Calculations on a V_Pt^{0} center (next to 12 Pt) in Pt7Al (Fm-3m) (Al-rich environment, 32 atoms per supercell) with SOGGA yield a defect formation energy of 1.24 eV.
Calculations on a neutral Sn vacancy (6-fold site) in Sn2Ge3SiN8 (R3m) (28-atom cell, from the pure elements) with SCAN+rVV10 (remark: doubtful: it includes the strain energy of another functional's geometry) yield a defect formation energy of 6.39 eV.
Calculations on a neutral V vacancy (next to 1 Cr, 4 Mn and 9 V) in V4CrMn (P4/mmm) (24-atom cell, from the pure elements) with HSE06 hybrid DFT (remark: doubtful: it includes the strain energy of another functional's geometry) yield a defect formation energy of 4.46 eV.
Calculations on a V_Lu^{0} center in Lu2Cu2O5 (Pna2_1) (Wyckoff 4a, (x, y, z) = (0.21, 0.22, 0.33), Lu-rich chemical potentials) with r2SCAN meta-GGA yield a defect formation energy of 11.13 eV.
Calculations on a neutral Hg-on-Ba antisite in RbBaHgBi (F-43m) (32-atom cell, from the pure elements) with SevenNet-0 (machine-learned potential) yield a defect formation energy of 1.96 eV.
With DFT (PBEsol), we obtain for a Be_Mo^{0} center in Be12Mo (I4/mmm) (Mo-rich environment, 52 atoms per supercell) a defect formation energy of 2.92 eV.
With HSE06+D3(BJ), we obtain for a neutral Se-on-S antisite (site 2 of 2) in TiSn3S2Se6 (P3m1) (36-atom cell, from the pure elements) (remark: doubtful: it includes the strain energy of another functional's geometry) a defect formation energy of 0.14 eV.
With r2SCAN meta-GGA, we obtain for a V_Hf^{0} center (14-fold site) in ordered HfPdCuIn0.5Ga0.5 (P-4m2) (32-atom cell, μi = μi(pure element)) a defect formation energy of 1.55 eV.
Calculations on a neutral Al-on-Mg antisite in MgGa2Al2 (I4/mmm) (45-atom cell, from the pure elements) with r²SCAN+SOC (remark: doubtful: it includes the strain energy of another functional's geometry) yield a defect formation energy of 1.14 eV.
Calculations on a Sn_i^{0} center in ordered Sn0.25Si0.75 (P-4m2) (Si-rich environment, 32 atoms per supercell) with PET-OMat-S (machine-learned potential) yield a defect formation energy of 2.60 eV.
With optB88-vdW, we obtain for a neutral La-on-Pt antisite (next to 1 Ir and 6 La) in La6IrCoPt2 (R3) (30-atom cell, from the pure elements) (remark: doubtful: it includes the strain energy of another functional's geometry) a defect formation energy of 3.61 eV.
With TM, we obtain for a neutral Al interstitial in CaPd4Al6 (P-6m2) (33-atom cell, from the pure elements) (remark: doubtful: it includes the strain energy of another functional's geometry) a defect formation energy of 1.22 eV.